DFT results

r²SCAN+D3(BJ) run on TiSbSe4 (C2/m), sheet, 2 layers (remark: doubtful) finished: energy of cleavage = 0.33 J/m²
r²SCAN+D3(BJ) run on ZnTeMoO6 (P2_12_12, no. 18), freestanding sheet, 2-layer slab finished: energy of cleavage = 0.55 J/m²
r²SCAN+D4 run on AgBrCl (P2_1/m, no. 11), freestanding sheet, 1 ML finished: energy of cleavage = 0.24 J/m²
r²SCAN+D3(BJ) run on ZrSn2S2Se4 (C2/m, no. 12), freestanding sheet, 1 ML finished: energy of cleavage = 0.30 J/m²